Calculated properties

RhSn [P6₃/mmc, No. 194] was studied in DFT (r2SCAN), where its unit cell volume (4 atoms) equals 76.16 Å³. Within DFT (r2SCAN), Magnéli phase Ti₇O₁₃ is found to have a unit cell volume (40 atoms) of 420.8 Å³. Within DFT (r2SCAN), Zn₂Ge₂PAs₃ [Amm2, No. 38] is found to have a volume of the conventional unit cell of 705.5 Å³, a number of atoms in the cell of 32 and a volume per atom of 22.05 Å³. AuSn₃ [Im3̄, No. 204] was studied in DFT (r2SCAN), where its unit-cell volume (Z = 8) equals 891.2 Å³. Within DFT (PBEsol), La2ScAlO6 [C2/m] is found to have a unit-cell volume of 237.8 Å³ and a number of formula units Z of 2. ErCoSi₂ [Cmcm, No. 63] was studied in DFT (r2SCAN), where its volume of the conventional unit cell (16 atoms) equals 251.7 Å³ and its volume per atom equals 15.73 Å³. Within SevenNet-0 (machine-learned potential), SbAsP₆ [R3, No. 146] (remark: doubtful: it relaxed to a cell whose proportions differ from the given one's by over 8%) is found to have a unit cell volume (hexagonal axes) of 565.9 Å³ and a number of atoms in the cell of 24. Within PET-OMAD-S (machine-learned potential), SrPd [Cmcm] is found to have a unit cell volume of 209.5 Å³ and a number of formula units Z of 4. GaAl₂N₃ [Pm, No. 6] was studied in DFT (PBE), where its cell volume V equals 132.2 Å³ and its number of formula units Z equals 2. In₃GaAl₄Sb₇As [Pm, No. 6] was studied in hybrid DFT (HSE06), where its unit cell volume equals 487.5 Å³ and its number of atoms in the cell equals 16. ZnGa₂AsPO₇ [R3, No. 146] was studied in DFT (PBEsol), where its cell volume (hexagonal axes) equals 483.4 Å³ and its number of atoms in the cell equals 36. Within r²SCAN+rVV10, RbTl₂NbO₄ [Pmn2₁, No. 31] is found to have a volume of the unit cell (16 atoms) of 349.1 Å³. Within mBEEF, WVGe [P4/nmm, No. 129] is found to have a conventional cell volume of 84.91 Å³ and a number of formula units Z of 2. ScB₂N₃ [P6₃/mmc, No. 194] was studied in rev-vdW-DF2, where its volume of the unit cell (Z = 2) equals 135.5 Å³. Ca₂Rh₃Sb [R3̄m, No. 166] was studied in DFT (r2SCAN), where its unit-cell volume (hexagonal axes, 18 atoms) equals 342.5 Å³ and its volume per atom equals 19.03 Å³. AgSn₂ [P6₃/mmc, No. 194] was studied in DFT (PBEsol), where its cell volume V (6 atoms) equals 138.6 Å³ and its volume per atom equals 23.11 Å³.